Calculated properties

Sc2OSe2 (C2/m, #12) was studied in r²SCAN shifted to the HSE06 gap, where its static refractive index n(0) equals 2.57, its high-frequency dielectric constant ε∞ equals 6.58, its refractive index n (λ = 589 nm) equals 2.79, its optical anisotropy Δn in the long-wavelength limit equals 0.376, its refractive-index anisotropy at 589 nm equals 0.576 and its direct optical absorption onset E_onset at 1 μm⁻¹ equals 2.59 eV.